DFT results

Q: What does r2SCAN+rVV10 give for Ta3Br7 (#64)?
A: The conduction-band effective mass is 7.40 m₀.